Computed values

formula  space group  method  wavelength at the reflectance minimum [nm]  reflectance at the dip [%]
Zr2NiAs2  P63/mmc  r²SCAN  500  42